Simulation summary

[r2SCAN shifted to the HSE06 gap] RbKCaH4 in I4mm: refractive index at long wavelengths = 1.63, electronic permittivity = 2.66, refractive index at 589 nm = 1.67, birefringence at long wavelengths = 0.006, birefringence at 589 nm = 0.008, Abbe number = 20